Ba4Pt3Ge12Si4P4 (space group P-43n)
functional: r2SCAN+rVV10
magnetic moment per formula unit: 0.00 μB

MnFe2Ni3 (space group P4/nmm)
functional: LDA
remark: another spin order may be lower
magnetic moment per formula unit: 8.05 μB

FeRuZn6 (space group Cmcm)
functional: PBEsol
remark: not the ground state
magnetic moment per formula unit: 1.96 μB

ZrAsP (space group Pnma)
functional: r2SCAN+rVV10
magnetic moment per formula unit: 0.00 μB

CoFe7 (space group Fm-3m)
functional: r2SCAN+rVV10
remark: another spin order may be lower
magnetic moment per formula unit: 21.36 μB

NbV3Pd8 (space group Pmmm)
functional: r2SCAN
magnetic moment per formula unit: 0.00 μB

NiWO4 (nickel(II) tungstate) (space group P2/c)
functional: r2SCAN+U
magnetic moment per formula unit: 0.00 μB

KCr2HfO8 (space group C2/m)
functional: r2SCAN+U
magnetic moment per formula unit: 1.00 μB